- Pt-Ni compound PtNi2 in Immm: SevenNet-l3i5 (machine-learned potential) cell volume V (Z = 2) 75.70 Å³, volume per atom 12.62 Å³
- As4Ga3In2Sb in R3m: r²SCAN cell volume V (hexagonal axes) 788.8 Å³, number of formula units Z 3
- tantalum niobium tungsten sulfide (TaNbW2S8) in Pmm2: LDA cell volume V 210.3 Å³, number of formula units Z 1
- Ag10SSeTe4 in C2: PBEsol cell volume V 775.8 Å³, number of formula units Z 2
- Sb2Se2Te in C2/m: r²SCAN+D3(BJ) cell volume V 581.4 Å³, number of formula units Z 4
- TaMoSe4 in P-6m2: rev-vdW-DF2 cell volume V (6 atoms) 128.1 Å³, volume per atom 21.35 Å³
- Cs5ISe2 in I4/mcm: r²SCAN cell volume V 1554 Å³, number of formula units Z 4
- silicon carbide in Imm2: PBE cell volume V 91.25 Å³, number of atoms in the cell 8
- Mg2TiO4 in C2/m: PBEsol cell volume V 161.6 Å³, number of atoms in the cell 14
- magnesium arsenide in Pn-3m: r²SCAN cell volume V 233.3 Å³, number of formula units Z 2
- PuIn3 in Pm-3m: LDA cell volume V 91.82 Å³, number of atoms in the cell 4
- indium copper oxide (InCu7O4) in C2/m: SevenNet-l3i5 (machine-learned potential) (remark: doubtful: it relaxed to a cell whose proportions differ from the given one's by over 8%) cell volume V (24 atoms) 328.8 Å³
- Y-Zn-Ga compound Y3Zn2Ga in P4/mmm: GAM cell volume V (Z = 1) 140.4 Å³, volume per atom 23.40 Å³
- AsSbSn3 in P21/m: r²SCAN+rVV10 cell volume V 271.3 Å³, number of formula units Z 2
- dysprosium iridium silicide (DyIrSi3) in I4mm: r²SCAN cell volume V 169.6 Å³, number of atoms in the cell 10
- cadmium zinc iodide (CdZnI4) in P-43n: r²SCAN cell volume V 1913 Å³, number of formula units Z 6
- Mg-Hf-Ga compound MgHfGa6 in P4/mmm: r²SCAN cell volume V (8 atoms) 136.2 Å³
- Ba2Ag5LaSe5S in Cm: r²SCAN cell volume V (28 atoms) 732.7 Å³
- Cd5MgSSe5 in P3m1: LDA cell volume V 313.1 Å³, number of formula units Z 1
- Ba2O6SrTe in R-3: r²SCAN cell volume V (hexagonal axes) 477.3 Å³, number of formula units Z 3
- lanthanum chromium germanide (LaCrGe3) in P63/mmc: PBE cell volume V 192.3 Å³, number of formula units Z 2
- europium monoxide in Fm-3m: r²SCAN+D4 cell volume V 127.5 Å³, number of atoms in the cell 8
- BaTiO3 in C2221: r²SCAN cell volume V 799.2 Å³, number of atoms in the cell 60
- CdHgSnGeAs4 in I-4: LDA cell volume V (16 atoms) 414.3 Å³, volume per atom 25.90 Å³